Q: What does r2SCAN+rVV10 give for tetragonal ordered Sn0.5Si0.5S2 (I-4)?
A: The conventional cell volume is 293.6 Å³, the number of atoms in the cell is 12 and the volume per atom is 24.47 Å³.

Task: estimate the rVV10 result for monoclinic Br3CaTl (P2_1/m).
Answer: conventional cell volume 340.5 Å³ and number of atoms in the cell 10

Q: What does PET-OMat-S (machine-learned potential) give for tetragonal Cu2Hf2TaZr3 (I4mm)?
A: The conventional cell volume (Z = 2) is 311.6 Å³.

Task: estimate the PBE result for rock-salt CsF (Fm-3m).
Answer: conventional cell volume (Z = 4) 227.9 Å³

Task: estimate the PBEsol result for monoclinic ordered Hf0.5Ti0.5O2 (C2/m).
Answer: conventional cell volume (24 atoms) 302.4 Å³

Q: What does r2SCAN+rVV10 give for orthorhombic C2H3As (Cmc2_1)?
A: The conventional cell volume is 325.4 Å³, the number of atoms in the cell is 24 and the volume per atom is 13.56 Å³.

Task: estimate the r2SCAN+U result for triclinic Co3Mn3O16Sb2 (P1).
Answer: conventional cell volume (24 atoms) 252.7 Å³

Task: estimate the r2SCAN+rVV10 result for orthorhombic Ca11Cu4In9 (Cmmm).
Answer: conventional cell volume (48 atoms) 1202 Å³ and volume per atom 25.05 Å³

Q: What does LDA give for trigonal AsBInN (P3m1)?
A: The conventional cell volume (Z = 1) is 57.92 Å³.

Q: What does PET-MAD-S 1.6 (machine-learned potential) give for trigonal HfN3Zr2 (P-3m1)?
A: The conventional cell volume (6 atoms) is 72.02 Å³ and the volume per atom is 12.00 Å³.

Q: What does PBEsol give for orthorhombic GeNiRu3Si2Zr2 (Amm2)?
A: The conventional cell volume (Z = 2) is 267.5 Å³.

Task: estimate the r2SCAN result for orthorhombic CdCu2O3 (Pmmn).
Answer: conventional cell volume (12 atoms) 142.4 Å³